DFT results

LiYZnAs2 in P3m1, bands: hse06, direction: fastest, kelvin: 300, field: 100, length: 50; ensemble Monte Carlo (on r²SCAN's valleys corrected by HSE06); maximum drift velocity of electrons 0.76 10⁷ cm/s; field at which electrons reach 90% of their maximum velocity 87 kV/cm; drift velocity of electrons at 100 kV/cm 0.73 10⁷ cm/s; mean energy of electrons at 100 kV/cm 0.126 eV; mean velocity of electrons over their first 50 nm at 100 kV/cm 0.75 10⁷ cm/s; electron mobility along the field by Monte Carlo 120 cm²/(V s)